* Al<sub>2</sub>ScN<sub>3</sub> in I-4m2: DFT-PBEsol double refraction (n<sub>e</sub> − n<sub>o</sub>) 0.033